Computed values

CaZn (Pm-3m, #221) was studied in r2SCAN+rVV10, where its unit-cell volume (Z = 1) equals 47.95 Å³. InBNAs (R3m, #160) was studied in PET-MAD-S 1.6 (machine-learned potential), where its unit-cell volume (hexagonal axes, 12 atoms) equals 178.1 Å³.